DFT results

Formula	Symmetry	Functional	Result
CuMgGeO4	Imma	r2SCAN	dNN(Ge–O) 1.91 angstrom; dNN(Cu–O) 1.97 angstrom; dNN(Mg–O) 1.99 angstrom
Mg5NpN5	C2/m	r2SCAN	dNN(Np–N) 2.13 angstrom; dNN(Mg–N) 2.15 angstrom
Ca10Bi3Sb3	P-62m	r²SCAN+rVV10	dNN(Ca–Sb) 3.10 angstrom; dNN(Ca–Bi) 3.11 angstrom
Sc5TiRu6	Immm	r2SCAN	dNN(Ti–Ru) 2.68 angstrom; dNN(Sc–Ru) 2.71 angstrom
ZnInTiF6	C2/c	r²SCAN+U	dNN(Ti–F) 1.98 angstrom; dNN(Zn–F) 2.02 angstrom; dNN(In–F) 2.75 angstrom
Zr3Co2Ga3	Cmcm	r2SCAN	dNN(Co–Ga) 2.36 angstrom; dNN(Zr–Co) 2.74 angstrom
Lu3PtAl3Si2	P-62m	r2SCAN	dNN(Al–Si) 2.63 angstrom; dNN(Pt–Al) 2.63 angstrom; dNN(Lu–Pt) 2.83 angstrom
SrS3	P-421m	r2SCAN	smallest sulfur–sulfur separation d_min 2.08 angstrom; dNN(Sr–S) 3.10 angstrom